DFT results

r2SCAN run on Li2GaAlS4 [I-4] finished: formation energy relative to the convex hull = 2 meV per atom, cohesive energy per atom = 4.01 eV per atom, density = 2.49 g/cm^3
r2SCAN run on monoclinic Er₂Mo₃O₁₀(SeO₃)₂·H₂O [P2₁/m] (remark: 4f levels left out) finished: formation energy relative to the convex hull = 0.0 meV per atom, density = 5.23 g/cm^3
r²SCAN+rVV10 run on RbAmPS4 [P21/m] finished: formation energy relative to the convex hull = 29 meV per atom, cohesive energy per atom = 4.04 eV per atom, density = 4.55 g/cm^3, formation energy with SOC = -1.262 eV per atom
r²SCAN+rVV10 run on Cs2La2CeSe6 [C2/m] finished: formation energy relative to the convex hull = 49 meV per atom, cohesive energy per atom = 4.79 eV per atom, density = 4.64 g/cm^3